Simulation summary

Compound  Symmetry  Theory  Remark  Result
B2 CoAl  Pm-3m  DFT-LDA  -  cell volume 21.96 Å³; number of formula units Z 1
ordered In0.75Al0.25Sb  Pm  GGA-PBE  -  cell volume (16 atoms) 557.5 Å³
InSbSTe2  R3m  MACE-MPA-0+D3(BJ) (machine-learned potential)  -  cell volume (hexagonal axes) 418.0 Å³; number of formula units Z 3
NbMoSeS2  P-1  r²SCAN  -  cell volume (Z = 4) 368.8 Å³; volume per atom 18.44 Å³
TiPtCo2Si4  Pm  GGA-PBEsol  -  cell volume (8 atoms) 105.6 Å³
NaAcPd2  Fm-3m  r²SCAN  -  cell volume (16 atoms) 378.1 Å³
calcium titanate  R-3  r²SCAN  -  cell volume (hexagonal axes, Z = 6) 362.4 Å³
CuPaF6  R-3  r2SCAN+rVV10  -  cell volume (hexagonal axes, 24 atoms) 349.9 Å³
Cr2Cu5Ni  I4/mmm  GGA-PBEsol  -  cell volume (Z = 2) 190.8 Å³
Hf6Ga2C  P4/mmm  PET-OMat-S (machine-learned potential)  -  cell volume (Z = 1) 168.7 Å³
YVO4  I41/amd  DFT-LDA  -  cell volume (24 atoms) 305.8 Å³
Cu2InGaTe4  I-42m  WC  -  cell volume 453.8 Å³; number of formula units Z 2; volume per atom 28.36 Å³
Ga3P2As  P6_3mc  GGA-PBEsol  -  cell volume (Z = 2) 251.0 Å³; volume per atom 20.91 Å³
beta-quartz germanium dioxide  -  rigid-ion Morse (force field)  -  cell volume 153.8 Å³; number of atoms in the cell 9
W3Au  Pm-3n  GGA-PBEsol  -  cell volume (8 atoms) 126.6 Å³
InSbTe3  Immm  GGA-PBE  -  cell volume 638.4 Å³; number of formula units Z 4
YHI2  P63/mmc  r2SCAN+D3(BJ)  -  cell volume 213.0 Å³; number of atoms in the cell 8
HfPtS4  P2/m  PBE+D3(BJ)  -  cell volume (Z = 1) 118.9 Å³
Ir5Rh3  P4/mmm  SevenNet-l3i5 (machine-learned potential)  -  cell volume 115.8 Å³; number of atoms in the cell 8
luzonite-type Al0.25Ga0.75As  -  GFN1-xTB (tight binding)  -  cell volume 187.1 Å³; number of atoms in the cell 8
SrLaInO4  I4mm  SevenNet-0 (machine-learned potential)  -  cell volume 220.0 Å³; number of atoms in the cell 14
Na2Li4Br3Cl3  P1  r²SCAN  -  cell volume 298.9 Å³; number of atoms in the cell 12
CaMg3O4  Pm-3m  rigid-ion Morse (force field)  -  cell volume 87.21 Å³; number of atoms in the cell 8
PbNb6S8  P-3  GGA-PBEsol  -  cell volume (15 atoms) 262.7 Å³
Sn4As7N  R3  r²SCAN  -  cell volume (hexagonal axes) 812.4 Å³; number of atoms in the cell 36
NaTl2Cl3  I4/mmm  r2SCAN+rVV10  -  cell volume 346.2 Å³; number of formula units Z 2
La2Ir4GeSn3  P-4m2  GGA-PBEsol  -  cell volume 208.1 Å³; number of atoms in the cell 10
Nb7O12F9  R-3  r²SCAN  -  cell volume (hexagonal axes, Z = 3) 1290 Å³
ordered Ba0.5Sr0.5TiO3  R3m  rigid-ion Morse (force field)  doubtful  cell volume (hexagonal axes) 373.9 Å³; number of atoms in the cell 30
germanium disulfide  I-42d  PET-OMat-S (machine-learned potential)  -  cell volume (Z = 4) 306.9 Å³
Y2MnCrO6  P21/c  r²SCAN  -  cell volume 220.8 Å³; number of atoms in the cell 20; volume per atom 11.04 Å³
Ag4Al  I4/m  SevenNet-l3i5 (machine-learned potential)  -  cell volume 174.3 Å³; number of formula units Z 2; volume per atom 17.43 Å³